Calculated properties

When Gd₂(C₂O₄)(HPO₃)₂·4H₂O [P1̄] is calculated with r2SCAN, the E_above_hull is 110 meV per atom, the atomisation energy per atom is 4.88 eV per atom and the calculated density is 3.30 g cm⁻³.